DFT results

CaBiSeS (space group R3m)
functional: r²SCAN
unit cell volume (hexagonal axes): 317.0 Å³
number of formula units Z: 3
volume per atom: 26.42 Å³

Co₁₆Al₁₄SiB (space group Cm)
functional: GGA-PBEsol
unit cell volume: 700.2 Å³
number of atoms in the cell: 64

MnTe (space group Cmc21)
functional: r²SCAN
unit cell volume: 252.1 Å³
number of formula units Z: 4

Li₂BeF₄ (space group Fd3̄m)
functional: GGA-PBEsol
unit cell volume (Z = 8): 465.9 Å³
volume per atom: 8.320 Å³

rutile HfO₂ (space group P4₂/mnm)
functional: r²SCAN
unit cell volume (6 atoms): 75.38 Å³

LiSrAl (space group P6̄m2)
functional: GGA-PBE
unit cell volume: 84.72 Å³
number of formula units Z: 1

AsSBr (space group P2₁/m)
functional: DFT-LDA
unit cell volume: 141.2 Å³
number of formula units Z: 2

Sc3HfTa2P6 (space group C2/m)
functional: r²SCAN
unit cell volume: 419.2 Å³
number of formula units Z: 2
volume per atom: 17.46 Å³

CsTbBeSe₃ (space group Cmcm)
functional: r2SCAN+rVV10
unit cell volume: 688.8 Å³
number of atoms in the cell: 24

SiSe₂ (space group I4̄2d)
functional: PET-MAD-S 1.6 (machine-learned potential)
unit cell volume (Z = 4): 313.8 Å³

Ba₁₂MgAu₅ (space group Immm)
functional: r²SCAN
unit cell volume: 1566 Å³
number of atoms in the cell: 36

TiSiC₂ (space group Cm)
functional: PET-OMAD-S (machine-learned potential)
unit cell volume (Z = 4): 186.3 Å³

MgLu₂HfO₆ (space group R3̄)
functional: HSEsol
unit cell volume (hexagonal axes, Z = 3): 368.5 Å³

FeNiTi₂O₆ (space group R3)
functional: SevenNet-l3i5 (machine-learned potential)
unit cell volume (hexagonal axes): 318.6 Å³
number of formula units Z: 3

MnPSe₃ (space group R3̄)
functional: HSE06+D3
remark: D3 may have made this false
unit cell volume (hexagonal axes): 665.1 Å³
number of formula units Z: 6
volume per atom: 22.17 Å³

MgZn₃STe₃ (space group Pm)
functional: PET-MAD-S 1.6+D3(BJ) (machine-learned potential)
unit cell volume: 213.6 Å³
number of atoms in the cell: 8

Mg₃V₂O₈ (space group R3̄m)
functional: r²SCAN
unit cell volume (hexagonal axes): 426.8 Å³
number of formula units Z: 3
volume per atom: 10.94 Å³

Bi₂Pt₃Te₄ (space group P3̄m1)
functional: r2SCAN+D4
unit cell volume: 230.3 Å³
number of formula units Z: 1

β-NiAl
functional: r²SCAN
unit cell volume: 23.47 Å³
number of atoms in the cell: 2

CuAu₂SbS₄ (space group I4̄2m)
functional: HSE
unit cell volume: 356.2 Å³
number of formula units Z: 2

ThB₁₂ (space group Fm3̄m)
functional: PET-OMat-S (machine-learned potential)
unit cell volume: 438.1 Å³
number of formula units Z: 4

NaAl(CO₃)₂ (space group R3̄)
functional: r²SCAN
unit cell volume (hexagonal axes): 289.5 Å³
number of atoms in the cell: 30

Tl₂Se (space group P3̄m1)
functional: GGA-PBEsol
unit cell volume (Z = 1): 92.41 Å³

Lu₆AgC₂Bi (space group Fm3̄m)
functional: r²SCAN
unit cell volume: 854.8 Å³
number of atoms in the cell: 40

C₁₂H₁₃N₃O₂S (space group P1̄)
functional: r2SCAN+rVV10
unit cell volume: 581.6 Å³
number of formula units Z: 2

Ra2ZrSnO6 (space group Fm-3m)
functional: GGA-PBEsol
unit cell volume: 588.4 Å³
number of formula units Z: 4

K2HgSnSe4 (space group I-42m)
functional: r²SCAN
unit cell volume: 465.8 Å³
number of formula units Z: 2

CsHIF₇ (space group P1̄)
functional: HSE
unit cell volume: 362.6 Å³
number of formula units Z: 2

SrAuAl (space group Imm2)
functional: r²SCAN
unit cell volume (Z = 4): 293.6 Å³

Mg₂SiSe₄ (space group Fd3̄m)
functional: r²SCAN
unit cell volume (56 atoms): 1238 Å³

In₃Al₂PSb₄ (space group Cm)
functional: r²SCAN
unit cell volume: 610.1 Å³
number of formula units Z: 2

Cd₂Zn₂Hg₂S₅Te (space group P1)
functional: r²SCAN
unit cell volume: 299.2 Å³
number of formula units Z: 1